DFT results

MgZrIrMn in F-43m
functional: PBEsol
remark: another spin order may be lower
net magnetic moment: 3.16 μB per formula unit

RhCo in No. 166
functional: PBE
remark: another spin order may be lower
total magnetization: 2.33 μB per formula unit

LiGaO2 (lithium gallium oxide) in No. 36
functional: r²SCAN+U
total spin moment per formula unit: 0.00 μB

Y2NiPdO6 in No. 14
functional: r²SCAN+U
magnetic moment: 0.00 μB per formula unit

NdRh2BeB in F222
functional: r2SCAN
remark: 4f moments left out
total magnetic moment per formula unit: 0.00 μB

TlOsF6 in No. 148
functional: r2SCAN
total spin moment per formula unit: 0.00 μB

RuCo3 in No. 166
functional: vdW-DF-cx
remark: another spin order may be lower
total spin moment: 4.00 μB per formula unit

GdMg2 in Fd-3m
functional: r2SCAN
net magnetic moment: 0.00 μB/formula unit

Ni5O8 in C2/m
functional: r2SCAN
total magnetic moment: 0.00 μB/formula unit

Ba12Ru3MoO28 in No. 1
functional: r2SCAN
remark: the magnetic order is undecided
total magnetic moment per formula unit: 2.00 μB

FePt5 in Cmmm
functional: mBEEF
total spin moment per formula unit: 4.69 μB

Mn3NiN (manganese nickel nitride) in No. 115
functional: PBEsol
total magnetic moment: 0.00 μB per formula unit

Zr7N6H2 in No. 194
functional: r2SCAN
magnetic moment: 0.00 μB per formula unit

Ba2InSbTe5 in Pnma
functional: r²SCAN+rVV10
total spin moment: 0.00 μB per formula unit

Mg2TaN2 in No. 194
functional: r²SCAN+rVV10
total magnetic moment per formula unit: 0.00 μB

ZnSnAsP in I212121
functional: HSE06
total magnetic moment per formula unit: 0.00 μB

Al3BO6 in No. 8
functional: r2SCAN
net moment: 0.00 μB/formula unit

Cu2In3 in No. 164
functional: PBEsol
net magnetic moment: 0.00 μB/formula unit

CoMo in No. 221
functional: r2SCAN
remark: not the ground state
magnetic moment per formula unit: 2.49 μB

IrTeSe in No. 62
functional: r2SCAN
magnetic moment: 0.00 μB per formula unit

MgAg3 in No. 166
functional: r2SCAN
magnetic moment: 0.00 μB/formula unit

Li2Al4NbVN8 in P21
functional: r2SCAN
magnetic moment per formula unit: 0.00 μB

KScO2 in No. 166
functional: r2SCAN
magnetic moment: 0.00 μB per formula unit

LiY3Zn4 in Im-3m
functional: r2SCAN
total spin moment: 0.00 μB/formula unit

Cu2NiIn in No. 59
functional: r2SCAN
total spin moment per formula unit: 0.00 μB

EuCuSF in No. 129
functional: LDA (VWN)
total spin moment: 7.00 μB/formula unit

Pt3Se2 in No. 65
functional: r²SCAN+rVV10
net magnetic moment: 0.00 μB/formula unit

Ba2Bi12Te21 in R-3
functional: r²SCAN+rVV10
net moment: 0.00 μB/formula unit

CoPdAs6 in C2/m
functional: r2SCAN
magnetic moment: 0.38 μB per formula unit

LuTiNbO6 in No. 143
functional: r2SCAN
total magnetic moment: 0.00 μB per formula unit

NaInTeSe in No. 24
functional: HSEsol
total magnetic moment per formula unit: 0.00 μB

SmCoGe in No. 129
functional: LDA
remark: other calculations of this phase find no net moment
total spin moment: 5.98 μB/formula unit